Simulation summary

- ZrPt7 (Fm-3m): PET-OMAD-S (machine-learned potential) unit cell volume 493.9 Å³, number of formula units Z 4
- NiAgCu3 (R3m): EAM (force field) unit cell volume (hexagonal axes) 195.8 Å³, number of atoms in the cell 15